r2SCAN+rVV10 run on Ba2AgZn3Sb4 [P-4m2] finished: electrons per atom (filled shells, Sb 5s) = 1.8, band centre from the Fermi level (filled shells, Sb 5s) = -9.71 eV, electrons per atom (filled shells, Sb 5p) = 4.4, band centre from the Fermi level (filled shells, Sb 5p) = -3.05 eV
r2SCAN+rVV10 run on C12H16Br2N2Na2O7S2 [C2] finished: electrons per atom (filled shells, C 2p) = 2.9, band centre from the valence band top (filled shells, C 2p) = -4.73 eV, electrons per atom (filled shells, O 2p) = 4.9, band centre from the valence band top (filled shells, O 2p) = -3.66 eV, electrons per atom (filled shells, N 2p) = 3.8, band centre from the valence band top (filled shells, N 2p) = -2.75 eV
r2SCAN meta-GGA run on Sr6N3H2I [P-3m1] finished: electrons per atom (filled shells, N 2p) = 4.8, band centre from the valence band top (filled shells, N 2p) = -0.30 eV, electrons per atom (filled shells, H 1s) = 1.6, band centre from the valence band top (filled shells, H 1s) = -2.99 eV, electrons per atom (filled shells, I 5p) = 5.7, band centre from the valence band top (filled shells, I 5p) = -3.14 eV
r2SCAN meta-GGA run on LiLaOS [P4/nmm] finished: electrons per atom (filled shells, La 5d) = 1.3, band centre from the valence band top (filled shells, La 5d) = -2.40 eV, electrons per atom (filled shells, La 4f) = 0.2, band centre from the valence band top (filled shells, La 4f) = -1.54 eV, electrons per atom (filled shells, O 2p) = 4.7, band centre from the valence band top (filled shells, O 2p) = -2.05 eV
r2SCAN+rVV10 run on C12H12NaO12Sm [C222_1] finished: electrons per atom (filled shells, Sm 5d) = 1.2, band centre from the valence band top (filled shells, Sm 5d) = -4.03 eV, electrons per atom (filled shells, H 1s) = 0.5, band centre from the valence band top (filled shells, H 1s) = -5.86 eV, electrons per atom (filled shells, C 2p) = 2.4, band centre from the valence band top (filled shells, C 2p) = -4.92 eV
r2SCAN meta-GGA run on Ba2CaB6O12 [R-3] finished: electrons per atom (filled shells, Ba 5p) = 5.9, band centre from the valence band top (filled shells, Ba 5p) = -10.00 eV, electrons per atom (filled shells, B 2p) = 1.1, band centre from the valence band top (filled shells, B 2p) = -4.70 eV, electrons per atom (filled shells, O 2p) = 5.0, band centre from the valence band top (filled shells, O 2p) = -2.64 eV
r2SCAN meta-GGA run on LaRhAu [Pmma] finished: electrons per atom (filled shells, Au 5d) = 9.6, band centre from the Fermi level (filled shells, Au 5d) = -4.71 eV
r2SCAN meta-GGA run on Zr4SnC2 [Cmcm] finished: electrons per atom (filled shells, C 2p) = 3.3, band centre from the Fermi level (filled shells, C 2p) = -2.92 eV
r2SCAN+rVV10 run on C13H6Br2ClN2O3Re [P-1] finished: electrons per atom (filled shells, N 2p) = 3.4, band centre from the valence band top (filled shells, N 2p) = -5.35 eV, electrons per atom (filled shells, H 1s) = 0.7, band centre from the valence band top (filled shells, H 1s) = -6.41 eV, electrons per atom (filled shells, Br 4p) = 5.0, band centre from the valence band top (filled shells, Br 4p) = -2.68 eV
r2SCAN meta-GGA run on Hf4Nb2Ga3C3 [C2/c] finished: electrons per atom (filled shells, Hf 5d) = 2.9, band centre from the Fermi level (filled shells, Hf 5d) = -3.00 eV, electrons per atom (filled shells, Nb 4d) = 4.0, band centre from the Fermi level (filled shells, Nb 4d) = -2.99 eV, electrons per atom (filled shells, Ga 4s) = 1.2, band centre from the Fermi level (filled shells, Ga 4s) = -6.19 eV
r2SCAN+rVV10 run on Y5BiTe4 [I4/mmm] finished: electrons per atom (filled shells, Y 4d) = 2.2, electrons per atom (filled shells, Bi 6s) = 1.6, band centre from the Fermi level (filled shells, Bi 6s) = -11.63 eV, electrons per atom (filled shells, Bi 6p) = 3.9, band centre from the Fermi level (filled shells, Bi 6p) = -3.04 eV, electrons per atom (filled shells, Te 5s) = 1.6
r2SCAN+rVV10 run on La6SnTe5 [C2/m] finished: electrons per atom (filled shells, La 5d) = 2.1, electrons per atom (filled shells, La 4f) = 0.2, band centre from the Fermi level (filled shells, La 4f) = -1.97 eV, electrons per atom (filled shells, Sn 5s) = 1.3, band centre from the Fermi level (filled shells, Sn 5s) = -7.12 eV, electrons per atom (filled shells, Sn 5p) = 3.0
r2SCAN meta-GGA run on Zr3IrCu2 [Cmmm] finished: electrons per atom (filled shells, Zr 4d) = 3.1, band centre from the Fermi level (filled shells, Zr 4d) = -2.38 eV, electrons per atom (filled shells, Ir 5d) = 7.9, band centre from the Fermi level (filled shells, Ir 5d) = -3.45 eV, electrons per atom (filled shells, Cu 3d) = 9.7, band centre from the Fermi level (filled shells, Cu 3d) = -3.27 eV
r2SCAN meta-GGA run on Fe4Pd3Pt [Pmma] finished: electrons per atom (filled shells, Fe 3d) = 6.5, band centre from the Fermi level (filled shells, Fe 3d) = -3.21 eV, electrons per atom (filled shells, Pd 4d) = 9.3, band centre from the Fermi level (filled shells, Pd 4d) = -3.47 eV, electrons per atom (filled shells, Pt 5d) = 9.1, band centre from the Fermi level (filled shells, Pt 5d) = -3.74 eV
r2SCAN meta-GGA run on La5Co2In [Immm] finished: electrons per atom (filled shells, In 5s) = 1.3, band centre from the Fermi level (filled shells, In 5s) = -5.23 eV, electrons per atom (filled shells, In 5p) = 2.0, band centre from the Fermi level (filled shells, In 5p) = -1.18 eV
r2SCAN+U run on ZnTi2(PO4)3 [R-3c] finished: electrons per atom (filled shells, O 2p) = 5.0, band centre from the valence band top (filled shells, O 2p) = -5.72 eV
r2SCAN meta-GGA run on MgAg7Ga2Sn2 [Cmmm] finished: electrons per atom (filled shells, Ag 4d) = 9.8, band centre from the Fermi level (filled shells, Ag 4d) = -5.01 eV, electrons per atom (filled shells, Ga 4s) = 1.4, band centre from the Fermi level (filled shells, Ga 4s) = -5.96 eV, electrons per atom (filled shells, Ga 4p) = 2.3, band centre from the Fermi level (filled shells, Ga 4p) = -3.54 eV
r2SCAN meta-GGA run on YCoSn [P-62m] finished: electrons per atom (filled shells, Sn 5p) = 3.0, band centre from the Fermi level (filled shells, Sn 5p) = -2.71 eV
r2SCAN+U run on BaZnCo2F8 [P-1] finished: electrons per atom (filled shells, F 2p) = 5.8, band centre from the valence band top (filled shells, F 2p) = -3.53 eV
r2SCAN meta-GGA run on LaCu2Ga2 [P4/nmm] finished: electrons per atom (filled shells, Ga 4s) = 1.2, band centre from the Fermi level (filled shells, Ga 4s) = -6.28 eV, electrons per atom (filled shells, Ga 4p) = 2.4, band centre from the Fermi level (filled shells, Ga 4p) = -2.46 eV
r2SCAN meta-GGA run on ScGa3 [R-3m] finished: electrons per atom (filled shells, Sc 3d) = 2.1, band centre from the Fermi level (filled shells, Sc 3d) = -2.24 eV, electrons per atom (filled shells, Ga 4s) = 1.1, band centre from the Fermi level (filled shells, Ga 4s) = -6.42 eV, electrons per atom (filled shells, Ga 4p) = 2.1, band centre from the Fermi level (filled shells, Ga 4p) = -3.92 eV
r2SCAN meta-GGA run on ScMgB [P-3m1] finished: electrons per atom (filled shells, Sc 3d) = 1.9, band centre from the Fermi level (filled shells, Sc 3d) = -1.64 eV, electrons per atom (filled shells, B 2p) = 2.6, band centre from the Fermi level (filled shells, B 2p) = -3.84 eV
r2SCAN+rVV10 run on Ba2CrTiSe6 [P-3m1] finished: electrons per atom (filled shells, Ba 5p) = 6.0, band centre from the Fermi level (filled shells, Ba 5p) = -12.98 eV, electrons per atom (filled shells, Cr 3d) = 4.8, band centre from the Fermi level (filled shells, Cr 3d) = -2.06 eV, electrons per atom (filled shells, Ti 3d) = 2.7, band centre from the Fermi level (filled shells, Ti 3d) = -2.59 eV
r2SCAN meta-GGA run on Sc8PtAu2 [C2/m] finished: electrons per atom (filled shells, Sc 3d) = 1.9, band centre from the Fermi level (filled shells, Sc 3d) = -1.62 eV, electrons per atom (filled shells, Pt 5d) = 8.9, band centre from the Fermi level (filled shells, Pt 5d) = -4.14 eV, electrons per atom (filled shells, Au 5d) = 9.5, band centre from the Fermi level (filled shells, Au 5d) = -5.46 eV
r2SCAN meta-GGA run on Ti4Cr2Si5 [Ibam] finished: electrons per atom (filled shells, Ti 3d) = 3.1, band centre from the Fermi level (filled shells, Ti 3d) = -1.95 eV, electrons per atom (filled shells, Cr 3d) = 5.3, band centre from the Fermi level (filled shells, Cr 3d) = -2.34 eV, electrons per atom (filled shells, Si 3p) = 3.0, band centre from the Fermi level (filled shells, Si 3p) = -3.71 eV
r2SCAN+rVV10 run on Ga3Se4 [P-43m] finished: electrons per atom (filled shells, Ga 4s) = 1.2, band centre from the Fermi level (filled shells, Ga 4s) = -8.26 eV, electrons per atom (filled shells, Ga 4p) = 1.6, electrons per atom (filled shells, Se 4p) = 4.3, band centre from the Fermi level (filled shells, Se 4p) = -4.84 eV
r2SCAN+rVV10 run on Tl2ThAs2O6 [C2/m] finished: electrons per atom (filled shells, Th 5f) = 0.7, band centre from the valence band top (filled shells, Th 5f) = -3.05 eV, electrons per atom (filled shells, As 4s) = 1.2, band centre from the valence band top (filled shells, As 4s) = -7.47 eV, electrons per atom (filled shells, As 4p) = 1.8, band centre from the valence band top (filled shells, As 4p) = -4.22 eV
r2SCAN meta-GGA run on Lu5Ni19B6 [P6/mmm] finished: electrons per atom (filled shells, Lu 5d) = 2.3, band centre from the Fermi level (filled shells, Lu 5d) = -3.25 eV, electrons per atom (filled shells, Lu 4f) = 14, band centre from the Fermi level (filled shells, Lu 4f) = -4.60 eV, electrons per atom (filled shells, Ni 3d) = 8.8, band centre from the Fermi level (filled shells, Ni 3d) = -2.33 eV
r2SCAN meta-GGA run on CaZn2N2 [P-3m1] finished: electrons per atom (filled shells, Zn 3d) = 10, band centre from the valence band top (filled shells, Zn 3d) = -6.48 eV, electrons per atom (filled shells, N 2p) = 4.8, band centre from the valence band top (filled shells, N 2p) = -2.67 eV
r2SCAN meta-GGA run on RbBa(CO3)F [P-6m2] finished: electrons per atom (filled shells, O 2p) = 4.9, band centre from the valence band top (filled shells, O 2p) = -2.60 eV, electrons per atom (filled shells, F 2p) = 5.8, band centre from the valence band top (filled shells, F 2p) = -2.61 eV
r2SCAN meta-GGA run on Ni2Au [Fd-3m] finished: electrons per atom (filled shells, Ni 3d) = 8.9, band centre from the Fermi level (filled shells, Ni 3d) = -1.71 eV, electrons per atom (filled shells, Au 5d) = 9.7, band centre from the Fermi level (filled shells, Au 5d) = -4.73 eV
r2SCAN meta-GGA run on HfV4In [F-43m] finished: electrons per atom (filled shells, In 5p) = 2.7, band centre from the Fermi level (filled shells, In 5p) = -2.91 eV